Simulation summary

We ran r²SCAN+rVV10 on Tl4SrCl6 (R-3c) and found that its volume of the conventional unit cell (hexagonal axes, Z = 6) is 2031 Å³ and its volume per atom is 30.77 Å³.